Computed values

Zr<sub>3</sub>NbSi<sub>4</sub> [Pmmm] / PET-OMat-S (machine-learned potential) / unit cell volume: 140.9 Å³ / number of formula units Z: 1 / volume per atom: 17.61 Å³
Ga<sub>3</sub>In<sub>2</sub>AlAs<sub>6</sub> [P31m] / PBEsol / unit cell volume (Z = 1): 293.1 Å³
Pb<sub>4</sub>SSe<sub>2</sub>Te [P4mm] / PBEsol / unit cell volume: 234.1 Å³ / number of formula units Z: 1 / volume per atom: 29.26 Å³
defect chalcopyrite manganese thiogallate / LDA / unit cell volume (Z = 2): 282.4 Å³
Ga<sub>3</sub>AlRu<sub>4</sub>Mn<sub>4</sub>Nb<sub>4</sub> [P-43m] / PBEsol / unit cell volume: 219.9 Å³ / number of formula units Z: 1
ordered Mo<sub>0.5</sub>W<sub>0.5</sub>Al<sub>5</sub> [P312] / r²SCAN / unit cell volume (12 atoms): 181.5 Å³ / volume per atom: 15.12 Å³
magnesium silicon phosphide [Pna2<sub>1</sub>] / r2SCAN+rVV10 / unit cell volume: 332.6 Å³ / number of atoms in the cell: 16 / volume per atom: 20.79 Å³
Zn<sub>2</sub>PbSiN<sub>4</sub> [Pmn2<sub>1</sub>] / r²SCAN / unit cell volume (16 atoms): 195.5 Å³ / volume per atom: 12.22 Å³
B4 magnesium selenide / r²SCAN / unit cell volume (4 atoms): 105.2 Å³
Sn<sub>2</sub>Am<sub>2</sub>O<sub>7</sub> [Fd-3m] / r²SCAN / unit cell volume: 1181 Å³ / number of atoms in the cell: 88 / volume per atom: 13.42 Å³
AlCu<sub>5</sub>La<sub>12</sub>Si<sub>3</sub>Te<sub>3</sub>S<sub>25</sub> [P1] / rev-vdW-DF2 / unit cell volume: 1128 Å³ / number of atoms in the cell: 49
L11 PdAg [R-3m] / EAM (force field) / unit cell volume (hexagonal axes): 94.14 Å³ / number of atoms in the cell: 6